{"compound": "Pd₄Mn₃Mg", "space_group": "Fmmm, #69", "method": "DFT-r2SCAN", "magnetic moment [μB/formula unit]": 0.00}
{"compound": "IrCo2", "space_group": "P-3m1", "method": "DFT (LDA)", "remark": "other calculations of this phase find no net moment", "magnetic moment [μB/formula unit]": 3.03}
{"compound": "Si₂B₂O₇", "space_group": "P-31m, #162", "method": "DFT-r2SCAN", "magnetic moment [μB/formula unit]": 0.00}
{"compound": "Mn3Fe3Ni4", "space_group": "P4/mmm", "method": "DFT-r2SCAN", "remark": "another spin order may be lower", "magnetic moment [μB/formula unit]": 19.69}
{"compound": "Fe₄CaSb₁₂ skutterudite", "method": "DFT-PBEsol", "remark": "other calculations of this phase find no net moment", "magnetic moment [μB/formula unit]": 1.95}
{"compound": "tantalum(IV) sulfide (TaS₂)", "space_group": "R-3m, #166", "method": "r2SCAN+D3", "magnetic moment [μB/formula unit]": 0.68}
{"compound": "K4CuSb3", "space_group": "P21", "method": "DFT-r2SCAN", "magnetic moment [μB/formula unit]": 0.00}
{"compound": "VKCsF₇", "space_group": "Pmmn, #59", "method": "DFT-r2SCAN", "magnetic moment [μB/formula unit]": 0.00}
{"compound": "TaCrCuS₄", "space_group": "Imma, #74", "method": "DFT-r2SCAN", "magnetic moment [μB/formula unit]": 0.00}
{"compound": "TlInSe2", "space_group": "R-3m", "method": "r2SCAN+rVV10", "magnetic moment [μB/formula unit]": 0.00}
{"compound": "Mg₄GeN₄", "space_group": "P-1, #2", "method": "DFT-HSE06", "magnetic moment [μB/formula unit]": 0.00}
{"compound": "Ni₃ThDyP₃O", "space_group": "P4/nmm, #129", "method": "DFT-r2SCAN", "remark": "4f moments left out", "magnetic moment [μB/formula unit]": 0.00}